DFT results

| Crystal | Space group | Functional | Result |
|---|---|---|---|
| CaZr(BO3)2 | #148 | r²SCAN | density 3.64 g/cm³; energy above competing phases 9 meV/atom; cohesive energy 6.89 eV/atom |
| scandium indium selenide (ScInSe2) | #166 | r²SCAN | density 5.17 g/cm³; cohesive energy 4.23 eV/atom |
| glassy Si32.6Y2.1O59.5N5.9 | - | a learned potential | density 2.468 g/cm³; number density 69.638 atoms/nm³; mean coordination of the cations 4.104 |
| cobalt ruthenium oxide (CoRuO3) | #161 | r2SCAN+U | density 6.68 g/cm³; energy above competing phases 63 meV/atom; states at Fermi level 0.31 per eV per atom |